r2SCAN with HSE06 band edges predicts that the Hf2Si/SiGe(100) contact has an electron barrier of 0.534 eV and a hole barrier of 0.501 eV.

r²SCAN predicts that Pd5B2 on Si(111) has an interface energy of -0.22 J/m².

r2SCAN+rVV10 gives La2Hf2O5Te2 [I4/mmm] (evaluated at temperature T = 600 K) a lattice thermal conductivity (a) of 4.5 W/(m K), a lattice thermal conductivity (b) of 4.5 W/(m K) and a lattice thermal conductivity (c) of 1.3 W/(m K).

r2SCAN+rVV10 gives Fm-3m CaF2(111)/F-43m ZnS(111)A, coincidence cell 2 a work of separation of 0.692 J/m², a shortest distance across of 2.15 Å and an interface dipole of -0.810 eV.